DFT results

FePd6Au5 in Cmmm
functional: r2SCAN meta-GGA
electric field gradient V<sub>zz</sub> at Fe: -1.78 ×10²¹ V/m²
asymmetry parameter η of the Fe EFG tensor: 0.85

orthorhombic yttrium gallium sulfide (Y<sub>3</sub>GaS<sub>2</sub>) in Immm, no. 71
functional: r2SCAN meta-GGA
electric field gradient V<sub>zz</sub> at Ga: 7.64 ×10²¹ V/m²
asymmetry parameter η of the Ga EFG tensor: 0.44
Ga NQCC (absolute value): 31.6 MHz
highest NQR transition frequency for Ga: 16.3 MHz
electric field gradient V<sub>zz</sub> at S: -0.20 ×10²¹ V/m²
asymmetry parameter η of the S EFG tensor: 0.34

tetragonal intermetallic NbFeRuZn in I-4m2, no. 119
functional: r2SCAN meta-GGA
electric field gradient V<sub>zz</sub> at Ru: 1.78 ×10²¹ V/m²
asymmetry parameter η of the Ru EFG tensor: 0.00
Ru NQCC (absolute value): 19.8 MHz
highest NQR transition frequency for Ru: 5.95 MHz
electric field gradient V<sub>zz</sub> at Zn: 0.09 ×10²¹ V/m²
asymmetry parameter η of the Zn EFG tensor: 0.00

monoclinic rubidium scandium sulfide (Rb<sub>3</sub>ScS<sub>3</sub>) in C2/m, no. 12
functional: r²SCAN+rVV10
electric field gradient V<sub>zz</sub> at Sc: 3.63 ×10²¹ V/m²
asymmetry parameter η of the Sc EFG tensor: 0.14
Sc NQCC (absolute value): 19.3 MHz
highest NQR transition frequency for Sc: 4.13 MHz

tetragonal lanthanum rhodium palladium germanide (LaRhPdGe<sub>2</sub>) in P4/nmm, no. 129
functional: r2SCAN meta-GGA
electric field gradient V<sub>zz</sub> at La: 1.94 ×10²¹ V/m²
asymmetry parameter η of the La EFG tensor: 0.00
La NQCC (absolute value): 9.65 MHz
highest NQR transition frequency for La: 2.07 MHz
electric field gradient V<sub>zz</sub> at Rh: -1.32 ×10²¹ V/m²
asymmetry parameter η of the Rh EFG tensor: 0.00

rhombohedral intermetallic YPt<sub>4</sub>Ga<sub>2</sub>Al in R-3m, no. 166
functional: r2SCAN meta-GGA
electric field gradient V<sub>zz</sub> at Al: -0.21 ×10²¹ V/m²
asymmetry parameter η of the Al EFG tensor: 0.00
Al NQCC (absolute value): 0.730 MHz
highest NQR transition frequency for Al: 0.219 MHz

La2YMgN in P4/mmm
functional: r²SCAN+rVV10
electric field gradient V<sub>zz</sub> at La: -23.3 ×10²¹ V/m²
asymmetry parameter η of the La EFG tensor: 0.14
La NQCC (absolute value): 116 MHz
highest NQR transition frequency for La: 24.8 MHz
electric field gradient V<sub>zz</sub> at Y: -21.8 ×10²¹ V/m²
asymmetry parameter η of the Y EFG tensor: 0.00

trigonal yttrium silver tin chloride (YAgSnCl<sub>6</sub>) in P-31c, no. 163
functional: r²SCAN+rVV10
electric field gradient V<sub>zz</sub> at Ag: 0.155 ×10²¹ V/m²
asymmetry parameter η of the Ag EFG tensor: 0.00
electric field gradient V<sub>zz</sub> at Y: -0.186 ×10²¹ V/m²
asymmetry parameter η of the Y EFG tensor: 0.00
electric field gradient V<sub>zz</sub> at Sn: 0.45 ×10²¹ V/m²
asymmetry parameter η of the Sn EFG tensor: 0.00